Crystal	Space group	Theory	Result
BaAgSi	P2_13, cubic	PET-MAD-S 1.6 (machine-learned potential)	unit cell volume 331.0 Å³; number of formula units Z 4; volume per atom 27.58 Å³
AgZnCdTlS4	Ama2	DFT-r2SCAN	volume of the conventional unit cell 765.0 Å³; number of atoms in the cell 32